## DyCd₂SbO₆ [R3, No. 146]
DFT (r2SCAN) results
remark: 4f levels left out
energy above hull (E_hull): 6 meV/atom
mass density: 7.64 g/cm3
formation enthalpy with spin-orbit coupling: -2.089 eV per atom

## AlSn₄Se₆ [P1, No. 1]
r²SCAN+rVV10 results
energy above hull (E_hull): 100 meV/atom
cohesive energy: 3.57 eV per atom
mass density: 4.81 g/cm3
formation enthalpy with spin-orbit coupling: -0.486 eV per atom

## Rb₃Y₂SbTe₆ [C2/m, No. 12]
r²SCAN+rVV10 results
energy above hull (E_hull): 2 meV/atom
cohesive energy: 3.72 eV per atom
mass density: 4.96 g/cm3
formation enthalpy with spin-orbit coupling: -1.298 eV per atom

## KMo₂Br₁₁ [P1̄, No. 2]
r²SCAN+U+rVV10 results
energy above hull (E_hull): 109 meV/atom
mass density: 4.47 g/cm3